Computed values

formula & space group & case & functional & κ_ph ∥ a [W/(m K)] & b-axis lattice thermal conductivity [W/(m K)] & lattice part of the thermal conductivity along c [W/(m K)] \\
\hline
AgCrHfS4 & Imma & at a temperature of 300 K & r²SCAN & 3.7 & 3.4 & 2.4 \\
goethite (FeO(OH)) & Pnma & at a temperature of 600 K & r²SCAN+U & 4.6 & 9.1 & 5.2 \\